DFT results

Calculations on InAl₃P₃As (Amm2) (at a pressure of 0.5 GPa) with GFN1-xTB (tight binding) yield a volume of 22.4 Å³/atom.
With r²SCAN, we obtain for Ce3Tl5 (Cmcm) a states at the Fermi level per eV per atom of its element (Ce 5d) of 0.82, a states at the Fermi level per eV per atom of its element (Ce 4f) of 0.38, a states at the Fermi level per eV per atom of its element (Tl 6s) of 0.028 and a states at the Fermi level per eV per atom of its element (Tl 6p) of 0.33.
Calculations on LaPt₃Si (P4mm) with r²SCAN yield a magnetic moment of 0.00 μB/atom.
With r²SCAN, we obtain for La₅Ga₂ (Ibam) an interband ε2 (0.5 eV) of 91, an interband ε2 (0.75 eV) of 56, an interband ε2 (1 eV) of 46, an interband ε2 (1.25 eV) of 37, an interband ε2 (1.5 eV) of 33 and an interband ε2 (2 eV) of 26.
With rev-vdW-DF2, we obtain for Pd₅Sn (Cmmm) a density of states within about 0.2 eV of the Fermi level of 0.696 states/eV per atom.
Calculations on the vacancy–Si complex (V(As)–Si(As)) in cubic BAs with HSE (remark: Si_As–v_As(0) can rearrange into a lower defect; v_As(+1) can rearrange into a lower defect) yield a binding energy (positive if they attract) (Si_As(-1) + v_As(+1) → Si_As–v_As(0)) of 0.47 eV.
With r²SCAN, we obtain for Hf₄Zr₃SbO₁₆ (P1) a calculated band gap of 1.27 eV.
With r2SCAN+rVV10, we obtain for Rb2LiAsS4 (Fddd) an electron density of states mass of 5.3 m_e, an effective density of conduction states at 300 K of 3.1e+20 per cm³, a distance to the next conduction band of 0.03 eV, a hole mass of 1.9 m_e, a hole density of states mass of 3.7 m_e and an effective density of valence states at 300 K of 1.8e+20 per cm³.
With r²SCAN, we obtain for the 121Sb Mössbauer spectrum of CuPtSbS₂ (Cmc2₁) an isomer shift against InSb (Sb) of -0.10 mm/s, a quadrupole coupling (Sb) of -10.61 mm/s, a field gradient Vzz (Sb) of 24.2 ×10²¹ V/m² and a field gradient's asymmetry (Sb) of 0.11.
Calculations on Li8Sb2S (Immm) with r²SCAN yield a quadrupole coupling size (S) of 4.72 MHz and a highest NQR line (S) of 2.40 MHz.
Calculations on Mn5C2 (C2/c) with r²SCAN yield an interband ε2 (3 eV) of 15 and an interband ε2 (5 eV) of 9.3.
Calculations on KLiGeCl₆ (F-43m) with vdW-DF (remark: without LO-TO splitting) yield a highest zone-center phonon of 291 cm-1.
Calculations on Rb₂SnTe₄ (P2₁/m) with r2SCAN+rVV10 yield a volume of 41.4 Å³/atom.
Calculations on SrMg₃Au₃ (P6₃/m) with r²SCAN yield a permittivity at 633 nm (ε1) of -17 and a permittivity at 633 nm (ε2) of 17.
With r2SCAN with HSE06 band edges, we obtain for Sb at the Sn position in Cu₂CdSnSe₂S₂ (C2) an emission width at 300 K (hole capture at charge 0) of 0.22 eV.
With HSE, we obtain for the (001) facet of Ba₂SrWO₆ (I4/m) (O termination above 2 Ba, from the bulk band edges) a surface electron affinity of 0.61 eV.
With r²SCAN, we obtain for Sc₃Rh₂Al₉ (Immm) an absorption of a small sphere in water (400 to 700 nm) of 14 μm²/μm³ and an absorption of a small sphere in water (700 to 1350 nm) of 4.1 μm²/μm³.
Calculations on CaO(100) (Fm-3m) on a Sc₂O₃(100) (Ia-3) substrate with r2SCAN+rVV10 with HSE06 band edges yield a valence offset (film less substrate) of 0.693 eV and a conduction offset (film less substrate) of 0.319 eV.
With WC, we obtain for LaY₂Co₄Ga₂ (C2/m) a magnetic moment of 0.30 μB/atom.
With r2SCAN+rVV10, we obtain for Y₂PdTe₃ (Pnma) an energy above hull of 43 meV/atom, a cohesive energy of 4.83 eV/atom, a density of 6.96 g/cm³ and a formation energy with spin-orbit coupling of -1.376 eV/atom.
Calculations on the (010) facet of Cu₂GeO₃ (Cc) (d_slab = 5.3 Å) with vdW-DF2 yield a surface electron affinity of 5.11 eV.
Calculations on Li at the Mg position in CaMgGe (Pnma) with r2SCAN with HSE06 band edges (remark: Its formation energy is below zero at every Fermi level, so either the crystal takes up this defect in bulk, or a competing phase that would limit it isn't listed) yield a transition level above valence band (0/-1) of 0.01 eV and a transition level below conduction band (0/-1) of 0.28 eV.
Calculations on Y₃O₂(SeO₃)₂Cl (Pnma) with r²SCAN yield a hole mass (along b) of 1.9 m_e, a hole mass (along a) of 8.2 m_e and a hole mass (along c) of 13 m_e.
With AFQMC on cohesion (against r2SCAN), we obtain for stannite-type Ag₂ZnSnS₄ a correction by AFQMC to the cohesive energy of 0.05 eV per atom.